First-principles data

Calculations on rhombohedral Na4CoIr3S8 (space group R-3m) with r2SCAN yield a m_e* of 0.76 m_0. Calculations on K3Al2GaSb3H3 (space group Cm) with r2SCAN yield a m_e* of 0.31 m_0. With r2SCAN, we obtain for trigonal Li2PrCoH8 (space group P-3m1) a m_e* of 0.66 m_0. Calculations on CuGaIBr3 (space group P1) with r²SCAN+rVV10 yield a m_e* of 0.48 m_0. Calculations on CsBaUO4 (space group I4mm) with r²SCAN+U yield a m_e* of 2.70 m_0. Calculations on tetragonal PdInTaO6 (space group P4_2nm) with r2SCAN yield a m_e* of 0.78 m_0. With r²SCAN+rVV10, we obtain for tetragonal Sr4BiNTe (space group I4mm) a m_e* of 0.34 m_0. With r2SCAN, we obtain for tetragonal Ba2AgSbO6 (space group I4/m) a m_e* of 2.31 m_0. Calculations on trigonal PbV2O6 (space group P-31m) with HSE06 (remark: doubtful) yield a m_e* of 1.69 m_0. Calculations on orthorhombic AlO (space group Imm2) with HSE12s (remark: doubtful) yield a m_e* of 0.67 m_0. Calculations on monoclinic Ba3FeTa2O9 (space group C2/m) with r²SCAN+U yield a m_e* of 0.93 m_0. Calculations on Tb(SO4)(OH) (space group P21/c) with r2SCAN yield a m_e* of 3.40 m_0. With r2SCAN, we obtain for monoclinic RbLu(SO4)2 (space group P2/c) a m_e* of 0.52 m_0. Calculations on trigonal Al3P2As (space group P3m1) with PBEsol yield a m_e* of 0.32 m_0. With optB88-vdW, we obtain for cubic CSe2 (space group Pa-3) (remark: doubtful) a m_e* of 2.12 m_0. With HSE06, we obtain for cubic Ba2ScVO6 (space group Fm-3m) a m_e* of 0.88 m_0. Calculations on rhombohedral YScAl2N4 (space group R3m) with mBJ yield a m_e* of 0.44 m_0. With r²SCAN+U, we obtain for LiInUBr6 (space group P-31c) a m_e* of 16.00 m_0. With r2SCAN, we obtain for orthorhombic Na3NiH5 (space group Cmcm) a m_e* of 0.58 m_0. Calculations on KGeH3 (space group Pnma) with r2SCAN yield a m_e* of 0.90 m_0. Calculations on monoclinic CaZn2F6 (space group C2/m) with r2SCAN yield a m_e* of 0.56 m_0. With r2SCAN, we obtain for ThPaN3 (space group Pnma) a m_e* of 6.60 m_0. With r²SCAN+D3(BJ), we obtain for orthorhombic CTe2 (space group Pbcn) ((001) in-plane biaxial strain of -0.8%) (remark: doubtful) a m_e* of 0.66 m_0. With r²SCAN+rVV10, we obtain for tetragonal SrAu2S2 (space group I4_1/amd) a m_e* of 0.45 m_0.